Simulation summary

Crystal & Space group & Theory & Cohesive energy by AFQMC [eV per atom] & Share of the cohesive energy that comes from correlation [%] \\
\hline
ordered Sr$_{0.5}$Ca$_{0.5}$S & No. 123 & AFQMC on cohesion (with the RPA's size correction) & 4.818 & 27 \\